| formula | space group | case | method | cleavage energy [J/m2] |
|---|---|---|---|---|
| yttrium indium selenide YInSe3 | P3m1, No. 156 | two-dimensional crystal, 2 layers | rVV10 | 0.53 |
| Bi2SSe2 | R3m, No. 160 | two-dimensional crystal, 3 layers | MACE-MPA-0+D3(BJ) (machine-learned potential) | 0.35 |